First-principles data

r2SCAN+U fit to orders, mean field gives SmMnO3 (samarium manganite) in Pnma a TC^MFA (total-energy mapping) of 210 K.
r2SCAN fit to orders gives Fe2In2Cr7S16 in R3m (transition: Curie) a TC^MFA (total-energy mapping) of 607 K and a θCW (fit to energies of magnetic configurations) of -280 K.